| compound | symmetry | functional | remark | result |
|---|---|---|---|---|
| Bi3Te2Se2 | C2/m | r2SCAN+rVV10 | - | unit cell volume (14 atoms) 459.6 Å³ |
| CaNb2Pt2 | I4/mmm | PET-OMat-S (machine-learned potential) | - | unit cell volume (10 atoms) 208.1 Å³ |
| Mo5Ni2 | C2/m | GGA-PBEsol | - | unit cell volume (14 atoms) 196.8 Å³ |
| InAu2Sb | R-3m | HSEsol | - | unit cell volume (hexagonal axes) 266.0 Å³; number of atoms in the cell 12; volume per atom 22.16 Å³ |
| rock-salt GeSe | Fm-3m | SCAN+rVV10 | doubtful: the cell's symmetry or starting geometry may have kept it from a lower structure | unit cell volume (Z = 4) 175.2 Å³ |
| Pd5Ag | P4/mmm | GGA-PBEsol | - | unit cell volume 89.18 Å³; number of formula units Z 1; volume per atom 14.86 Å³ |
| CaTaO2N | Cc | r²SCAN | - | unit cell volume (20 atoms) 242.2 Å³ |
| MgRhZn | I4/mmm | PET-OMat-S (machine-learned potential) | - | unit cell volume 197.6 Å³; number of atoms in the cell 12; volume per atom 16.47 Å³ |
| Co6Ga5Al | Cmmm | r²SCAN | - | unit cell volume 278.2 Å³; number of atoms in the cell 24; volume per atom 11.59 Å³ |
| Ca2Ni3CuSi2 | P3m1 | r²SCAN | - | unit cell volume (8 atoms) 135.9 Å³; volume per atom 16.98 Å³ |
| SnSiGe2 | P-4m2 | LDA | - | unit cell volume (4 atoms) 96.01 Å³; volume per atom 24.00 Å³ |
| T2-MgAl2C2 | P-3m1 | r2SCAN+rVV10 | - | unit cell volume 56.50 Å³; number of formula units Z 1; volume per atom 11.30 Å³ |
| Ag2Al | Cmcm | PET-OMAD-S (machine-learned potential) | - | unit cell volume 192.3 Å³; number of atoms in the cell 12 |
| TiV2NbO8 | C2/m | MACE-MPA-0 (machine-learned potential) | - | unit cell volume (24 atoms) 267.0 Å³ |
| AgICl6 | Fm-3m | GGA-PBEsol | - | unit cell volume (Z = 4) 1044 Å³; volume per atom 32.63 Å³ |
| V6GaIr | Pm-3 | GGA-PBEsol | - | unit cell volume (8 atoms) 105.5 Å³; volume per atom 13.18 Å³ |
| In6WO12 | R-3 | r²SCAN | - | unit cell volume (hexagonal axes, 57 atoms) 702.2 Å³; volume per atom 12.32 Å³ |
| Hf2Pd3Ag | P4mm | r²SCAN | - | unit cell volume (6 atoms) 103.2 Å³; volume per atom 17.20 Å³ |
| hcp Zn | - | GGA-PBEsol | - | unit cell volume 28.43 Å³; number of atoms in the cell 2 |
| ZrTi5Fe6 | Cmmm | r²SCAN | - | unit cell volume 316.8 Å³; number of formula units Z 2 |
| rock-salt ScN | Fm-3m | WC | - | unit cell volume (Z = 4) 89.35 Å³; volume per atom 11.17 Å³ |
| Nb3CN2 | Immm | PET-OMat-S (machine-learned potential) | - | unit cell volume (Z = 2) 135.2 Å³ |
| Fe2O3 | P-31c | HSE | - | unit cell volume 403.6 Å³; number of atoms in the cell 40; volume per atom 10.09 Å³ |
| Ag24PdS7Br8 | P-1 | r2SCANh | - | unit cell volume (40 atoms) 906.4 Å³; volume per atom 22.66 Å³ |
| LiRuGa2 | Fm-3m | r²SCAN | - | unit cell volume (16 atoms) 216.2 Å³ |
| MgZn2O3 | Imm2 | MACE-MPA-0 (machine-learned potential) | - | unit cell volume 147.8 Å³; number of formula units Z 2 |
| La2GaBi4 | P-4m2 | r2SCAN+rVV10 | - | unit cell volume (7 atoms) 216.5 Å³ |
| Sr2PtO2F2 | I4/mmm | r²SCAN | - | unit cell volume (Z = 2) 212.1 Å³ |
| InGa6AlN8 | Pm | r²SCAN | - | unit cell volume (16 atoms) 187.5 Å³; volume per atom 11.72 Å³ |
| SiO2 | Ima2 | GGA-PBEsol | - | unit cell volume 436.7 Å³; number of atoms in the cell 24 |
| HfTi2N3 | P-3m1 | PET-OMAD-S (machine-learned potential) | - | unit cell volume 60.15 Å³; number of atoms in the cell 6; volume per atom 10.03 Å³ |
| CsPbF3 | Ima2 | r2SCAN+rVV10 | - | unit cell volume 419.2 Å³; number of atoms in the cell 20 |